Calculated properties

Formula	Space group	System	Functional	Result
H3OBF4	P-1, No. 2	-	r2SCAN+rVV10	O quadrupolar coupling magnitude 9.08 MHz; highest NQR transition frequency for O 2.72 MHz
Ga9Co3Sc2	C2/c, No. 15	-	DFT-r2SCAN	calculated bandgap energy 0.00 eV
ordered ZnS0.8Te0.2	I-4m2, No. 119	-	SevenNet-0 (machine-learned potential)	arithmetic mean of the Voigt and Reuss shear moduli 23.84 GPa; aggregate Young's modulus Y (VRH) 63.66 GPa; c11 102.7 GPa; c12 38.03 GPa; c13 53.09 GPa; c33 85.57 GPa
manganese(II) metavanadate (MnV2O6)	C2/c, No. 15	at 300 K	r2SCAN+U	lattice component of thermal conductivity (κl) 2.7 W m⁻¹ K⁻¹; lattice thermal conductivity without isotope scattering 2.7 W m⁻¹ K⁻¹; κ_lat (grain size 100 nm) 2.3 W m⁻¹ K⁻¹; lattice thermal diffusivity αL 1.2 mm²/s; constant-volume heat capacity 2.18 MJ/(m³ K); heat-capacity-weighted mean anharmonic linewidth relative to frequency (%) 3.4